We ran PET-OMat-S (machine-learned potential) on Be2NiZnAl2 (Pm, no. 6) and found that its conventional cell volume is 159.0 Å³, its number of formula units Z is 2 and its volume per atom is 13.25 Å³.
When Mg2AgGaSe4 (I-42m, no. 121) is calculated with HSE06, the unit cell volume (Z = 2) is 410.6 Å³ and the volume per atom is 25.66 Å³.
When MgHgZnTe3 (Imm2) is calculated with SevenNet-l3i5+D3(BJ) (machine-learned potential), the unit cell volume is 385.8 Å³, the number of atoms in the cell is 12 and the volume per atom is 32.15 Å³.
When Ca2MnTiO6 (P21/c) is calculated with r2SCAN+U, the unit cell volume (20 atoms) is 214.6 Å³ and the volume per atom is 10.73 Å³.
When ReCoSi2 (P21, no. 4) is calculated with PET-OMat-S (machine-learned potential), the volume of the unit cell (Z = 2) is 101.4 Å³.
We ran r2SCAN+U on RbCuCoO2 (P21, no. 4) and found that its unit cell volume is 749.6 Å³ and its number of atoms in the cell is 40.
When hafnia (Pnma, no. 62) is calculated with revTPSS, the cell volume V (Z = 4) is 248.4 Å³ and the volume per atom is 20.70 Å³.
We ran PBE+D3(BJ) on Nb2Mo2S7Se (P3m1, no. 156) and found that its volume of the conventional unit cell is 218.6 Å³ and its number of formula units Z is 1.